Calculated properties

| Compound | Functional | Result |
|---|---|---|
| rhombohedral barium cerate | r2SCAN | occupation n_5p per Ba atom 5.9; barycentre of the filled part of the Ba 5p band referenced to the valence band edge Ev -10.81 eV; occupation n_5d per Ce atom 1.5; barycentre of the filled part of the Ce 5d band referenced to the valence band edge Ev -2.22 eV; occupation n_4f per Ce atom 0.9; barycentre of the filled part of the Ce 4f band referenced to the valence band edge Ev -0.93 eV |
| interface between NiZn and Ge(001) | r2SCAN | interface energy per unit area 0.82 J/m² |